Simulation summary

optB88-vdW predicts that HgTiCO (P3m1) has a volume of the unit cell (4 atoms) of 61.42 Å³.
PBEsol gives Hg4STe3 (Fmm2) a volume of the unit cell of 1028 Å³, a number of formula units Z of 4 and a volume per atom of 32.12 Å³.